formula; space group; case; theory; incompressibility [GPa]; experimental value
CuPbSb; P213; -; PBEsol; 63; -
YLuAg2Te4; P-3m1; (1,1) superlattice; PET-OMat-S (machine-learned potential); 46; -
Er2Co3Si5; C2/c; -; r²SCAN; 153; -
RaHfS3; Pm-3m; -; r2SCAN+rVV10; 84; -
ordered Ba0.5Ca0.5Al2O4; Imm2; -; r²SCAN; 95; -
SrCu4Si2; Cmmm; -; r²SCAN; 93; -
C6H7BrO4; P-1; -; r2SCAN+rVV10; 11; -
Hg3InS4; I-42m; -; PBEsol; 55; -
Sr3AlSb3; Cmce; -; LDA; 40; bulk modulus = 34.2 GPa (speed of sound)
Fe2Co; Cmcm; -; r²SCAN; 194; -
ZrNb5In2; P-4m2; -; r2SCAN+rVV10; 149; -
CdGa4Sb4Se; R3m; -; r2SCAN+rVV10; 55; -
Ba4Ir2O9; P-3m1; -; r²SCAN; 93; -
Ca2Mn2P2N; C2/m; -; r²SCAN; 70; -
rock-salt InAs; Fm-3m; at 1 GPa; PBEsol; 77; InAs (rock-salt, Fm-3m): bulk modulus = 40.6 GPa (high-pressure phase, extrapolated to zero pressure, EDXD)
Mg2PdAu6; C2/m; -; r²SCAN; 130; -